Within HSE06 hybrid DFT, substitutional samarium on the hafnium site (Sm_Hf) in Hf2N2O in #139 (remark: further charges may be stable; 4f levels left out) is found to have a (-/0) thermodynamic transition level above the valence band edge of 0.06 eV and a (-/0) thermodynamic transition level below the conduction band edge of 2.96 eV.
Within HSE06 hybrid DFT, a tellurium vacancy (V_Te) in tetradymite-type Bi2Se2Te is found to have a (0/2+) thermodynamic transition level above the valence band edge of 0.85 eV and a (0/2+) thermodynamic transition level below the conduction band edge of 0.34 eV.
Substitutional lithium on the cadmium site (Li_Cd) in CdSSe4Zn4 in #44 was studied in HSE06 hybrid DFT (remark: further charges may be stable), where its (-/0) thermodynamic transition level above the valence band edge equals 0.07 eV and its (-/0) thermodynamic transition level below the conduction band edge equals 2.23 eV.
An oxygen vacancy (V_O) in B2CaLi4O6 in #58 (Wyckoff site 4g, x = 0.07, y = 0.65, z = 0) was studied in HSE06 hybrid DFT (remark: further charges may be stable), where its (+/2+) thermodynamic transition level above the valence band edge equals 3.14 eV, its (+/2+) thermodynamic transition level below the conduction band edge equals 3.54 eV, its (0/+) thermodynamic transition level above the valence band edge equals 3.34 eV and its (0/+) thermodynamic transition level below the conduction band edge equals 3.34 eV.